First-principles data

1. Ag4InBi3Sb4 (space group Pm), constrained to the Ag4InSn3Sb4 lattice: PBEsol mean NN distance 2.928 Å, ⟨d_NN⟩ (Bi site, 15-fold coordination) 3.420 Å
2. PbZn2SiN4 (space group Pmn2_1): HSE06 atomic volume 12.2 A^3/atom
3. P63/mmc AuSn(10-11) on Fm-3m HfN(100): r²SCAN+rVV10 ideal work of separation (W_sep) 2.08 J m⁻², minimum atom–atom distance between film and substrate 2.41 Å, work function of AuSn minus that of HfN 2.46 eV
4. Rb2FeF5 (space group P4/mmm): r²SCAN+U heat of formation -2.90 eV/atom
5. CaAg2Ge2 (space group I4/mmm): r²SCAN ω_p (E ∥ a) 4.9 eV, c-axis plasma frequency 6.2 eV
6. LaAs2 (space group Cc): r²SCAN distance to the convex hull 0.0 meV atom⁻¹, crystal binding energy relative to isolated atoms 4.46 eV/atom, volumetric mass density 6.25 g/cm^3; vs experiment: LaAs2 (high-temperature LaAs2 type (above 750 C), C2/c): density 6.389 g/cm³ (B2/b setting, gamma = 135.16 deg, X-ray diffraction)
7. V2Si2O7 (space group Fd-3m): r²SCAN+U electric field gradient V_zz at V -11.8 ×10²¹ V/m², EFG asymmetry parameter η at the V site 0.00, modulus of the vanadium nuclear quadrupole coupling e²Qq/h 14.8 MHz, highest V NQR frequency 3.17 MHz, electric field gradient V_zz at Si 0.72 ×10²¹ V/m², EFG asymmetry parameter η at the Si site 0.00
8. BaAl3Ge3 (space group Pm-3n): r²SCAN 5d-projected local density of states at the Fermi level per eV per barium atom 0.013, 3p-projected local density of states at the Fermi level per eV per aluminum atom 0.092, 4s-projected local density of states at the Fermi level per eV per germanium atom 0.014, 4p-projected local density of states at the Fermi level per eV per germanium atom 0.20